First-principles data

cubic FeMnTaZr (F-43m) was studied in DFT-r2SCAN, where its unit cell volume equals 238.7 Å³, its number of formula units Z equals 4 and its volume per atom equals 14.92 Å³.